Zr5Ga3S (P63/mcm, #193) / r²SCAN / theoretical energy gap 0.00 eV
Cu2GeSe3 (Cmc21, #36), (010) plane strained biaxially by -1.5% / GGA-PBEsol (remark: doubtful: the gap is so narrow that the bands may be crossed or inverted) / theoretical energy gap 0.07 eV; vs lab value: unstrained Cu2GeSe3 (Imm2): band gap = 0.8 eV (thermal gap)